- Cu1 Mg4 Pd5 [P4/mmm]: r²SCAN closest Pd–Cu contact distance 2.63 Å, closest Mg–Pd contact distance 2.69 Å
- Cu1 Mo1 Pd2 [P4/mmm]: r²SCAN unscreened Drude plasma energy 6.17 eV, minimum Drude plasma frequency over polarization directions 5.62 eV, lowest plasmon energy 9.84 eV, fraction of incident sunlight absorbed by an opaque specimen 33 %, T$_{vis}$ of a 10 nm film 14 %, hyperbolic bandwidth 0.00 eV
- MgV2O4 [I41/a]: r2SCAN+U mass-specific isochoric heat capacity at 298 K 0.671 kJ/(kg K)
- CdIn4As4S [R3m]: PBEsol min. optical phonon freq. at Γ (imag. as negative) 29.04 cm⁻¹, average lattice thermal conductivity at 300 K 13.93 W/m·K, κ$_{L}$ perpendicular to c at 300 K 15.04 W/m·K, isotopically pure lattice thermal conductivity κ$_{pure}$ at 300 K, averaged over x, y and z 14.05 W/m·K
- Au4CuSn3 [Pmm2]: r²SCAN min. optical phonon freq. at Γ (imag. as negative) 26.78 cm⁻¹
- Cr2 Si1 [Pmmn], spin-unpolarized: r²SCAN calculated band-gap energy 0.00 eV
- Ge2 K2 O7 Pb2 [P-3]: r²SCAN Frohlich constant for electrons 3.20, electron polaron binding energy 117 meV, conduction-band polaron mass 1.2 m₀, Fröhlich electron-phonon coupling parameter for holes 8.21, mean longitudinal optical phonon energy 35 meV
- B1 N1 Zr4 [Imma]: r²SCAN bulk modulus K 125 GPa
- Be1 Cu2 Sn1 Te4 [I-42m]: r²SCAN bulk modulus K 53 GPa
- Al4C2SeS [I-4], at 300 K: r²SCAN κ$_{L}$ along a in a single 100 nm grain 16 W/m·K, lattice thermal conductivity along the b axis within a single 100 nm grain 16 W/m·K, lattice contribution to the thermal conductivity along c within one grain of size 100 nm 12 W/m·K
- Br6 Cd2 Hg1 In2 [P2/m]: r2SCAN+rVV10 position of the reflectivity dip 550 nm, reflectivity at the bottom of the spectral dip 13 %
- C2 Hf4 Ni1 [Cmcm]: r²SCAN density of states at the Fermi level with spin-orbit coupling 0.40 per eV per atom, E$_{coh}$ (SOC) 7.05 eV/atom